Computed values

r2SCAN predicts that MoNi$_{2}$Pd$_{6}$ (C2/m) has a Mo 4d contribution to N(E$_{F}$) in states per eV per Mo atom of 1.22, a Ni 3d contribution to N(E$_{F}$) in states per eV per Ni atom of 1.32 and a Pd 4d contribution to N(E$_{F}$) in states per eV per Pd atom of 0.75.
r2SCAN predicts that Zr$_{4}$O (Pm$\bar{3}$m) has a Zr 4d contribution to N(E$_{F}$) in states per eV per Zr atom of 0.67 and an O 2p contribution to N(E$_{F}$) in states per eV per O atom of 0.025.
r2SCAN gives NbMoMn$_{4}$ (F$\bar{4}$3m) a Nb 4d contribution to N(E$_{F}$) in states per eV per Nb atom of 1.60, a Mo 4d contribution to N(E$_{F}$) in states per eV per Mo atom of 0.89 and a Mn 3d contribution to N(E$_{F}$) in states per eV per Mn atom of 0.91.
r2SCAN predicts that Y$_{3}$PdGe$_{3}$ (C2/m) has an Y 4d contribution to N(E$_{F}$) in states per eV per Y atom of 0.61, a Pd 4d contribution to N(E$_{F}$) in states per eV per Pd atom of 0.20, a Ge 4s contribution to N(E$_{F}$) in states per eV per Ge atom of 0.010 and a Ge 4p contribution to N(E$_{F}$) in states per eV per Ge atom of 0.25.
r2SCAN+rVV10 gives La$_{5}$TeS$_{4}$ (Immm) a La 5d contribution to N(E$_{F}$) in states per eV per La atom of 0.80, a La 4f contribution to N(E$_{F}$) in states per eV per La atom of 0.20, a Te 5s contribution to N(E$_{F}$) in states per eV per Te atom of 0.003, a Te 5p contribution to N(E$_{F}$) in states per eV per Te atom of 0.072 and a S 3p contribution to N(E$_{F}$) in states per eV per S atom of 0.064.
r2SCAN gives PdAg$_{3}$ (Pm$\bar{3}$m) a Pd 4d contribution to N(E$_{F}$) in states per eV per Pd atom of 0.18 and an Ag 4d contribution to N(E$_{F}$) in states per eV per Ag atom of 0.056.
r2SCAN gives MnNi$_{5}$ (Cmmm) a Mn 3d contribution to N(E$_{F}$) in states per eV per Mn atom of 0.18 and a Ni 3d contribution to N(E$_{F}$) in states per eV per Ni atom of 0.63.
r2SCAN+rVV10 predicts that Rb$_{2}$In$_{2}$As$_{3}$ (C2/m) has an In 5s contribution to N(E$_{F}$) in states per eV per In atom of 0.051, an In 5p contribution to N(E$_{F}$) in states per eV per In atom of 0.050, an As 4s contribution to N(E$_{F}$) in states per eV per As atom of 0.014 and an As 4p contribution to N(E$_{F}$) in states per eV per As atom of 0.11.
r2SCAN gives CaTaIr2 (P4/mmm) a Ca 3d contribution to N(E$_{F}$) in states per eV per Ca atom of 0.37, a Ta 5d contribution to N(E$_{F}$) in states per eV per Ta atom of 0.63 and an Ir 5d contribution to N(E$_{F}$) in states per eV per Ir atom of 0.31.
r2SCAN predicts that Sr$_{2}$AuO$_{3}$ (Immm) has a Sr 4d contribution to N(E$_{F}$) in states per eV per Sr atom of 0.006, an Au 5d contribution to N(E$_{F}$) in states per eV per Au atom of 0.18 and an O 2p contribution to N(E$_{F}$) in states per eV per O atom of 0.067.
r2SCAN predicts that La2NiAl10 (I4/mmm) has a La 5d contribution to N(E$_{F}$) in states per eV per La atom of 0.34, a La 4f contribution to N(E$_{F}$) in states per eV per La atom of 0.14, a Ni 3d contribution to N(E$_{F}$) in states per eV per Ni atom of 0.10 and an Al 3p contribution to N(E$_{F}$) in states per eV per Al atom of 0.16.
r2SCAN predicts that Rb$_{3}$AgCd$_{2}$F$_{9}$ (P$\bar{3}$m1) has an Ag 4d contribution to N(E$_{F}$) in states per eV per Ag atom of 1.53, a Cd 4d contribution to N(E$_{F}$) in states per eV per Cd atom of 0.038 and a F 2p contribution to N(E$_{F}$) in states per eV per F atom of 0.12.